{"formula": "C11H8Cl2CuN2O", "sg": "P-1", "xc": "r²SCAN+rVV10", "principal EFG component Vzz at the Cu site [×10²¹ V/m²]": -11.2, "η of the EFG at Cu": 0.21, "size of the Cu NMR quadrupolar coupling CQ [MHz]": 59.7, "highest pure quadrupole resonance frequency of copper [MHz]": 30.1, "principal EFG component Vzz at the O site [×10²¹ V/m²]": -17.8, "η of the EFG at O": 0.25}
{"formula": "Ag₂CuS₆Te₂", "sg": "C2/m", "xc": "r2SCAN", "principal EFG component Vzz at the Te site [×10²¹ V/m²]": 2.14, "η of the EFG at Te": 0.12}